Calculated properties

At the HSE06 level, HfTiSi (space group I4/mmm) shows a cell volume (12 atoms) of 205.1 Å³ and a volume per atom of 17.09 Å³.
According to SCAN+rVV10, CSi3 (space group Pmmn) has a cell volume of 117.6 Å³ and a number of atoms in the cell of 8.
At the r²SCAN level, BaNiGa (space group Pnma) shows a cell volume (Z = 4) of 309.1 Å³.
At the r²SCAN level, CuZrNS (space group R-3m) shows a cell volume (hexagonal axes, Z = 6) of 341.8 Å³ and a volume per atom of 14.24 Å³.
According to GGA-PBEsol, HfVSn (space group I4/mmm) has a cell volume (Z = 4) of 224.5 Å³.
According to GGA-PBE, D022 NbPd3 (space group I4/mmm) has a cell volume of 124.6 Å³ and a number of atoms in the cell of 8.
At the MACE-MPA-0 (machine-learned potential) level, PbHg2ZnTe4 (space group Amm2) shows a cell volume (32 atoms) of 1222 Å³.
At the r²SCAN level, Co3Cu5 (space group R-3m) shows a cell volume (hexagonal axes) of 537.1 Å³ and a number of atoms in the cell of 48.
At the r²SCAN level, Tl2SiF6 (space group F-43m) shows a cell volume of 679.0 Å³, a number of formula units Z of 4 and a volume per atom of 18.86 Å³.
At the HSE03 level, CaPt3Si (space group I4mm) shows a cell volume (Z = 2) of 177.9 Å³ and a volume per atom of 17.79 Å³.
According to r²SCAN, V2W6Sn (space group Immm) has a cell volume (Z = 2) of 286.2 Å³.
At the LAK level, TaNbCN (space group P4/mmm) shows a cell volume (4 atoms) of 45.25 Å³ and a volume per atom of 11.31 Å³.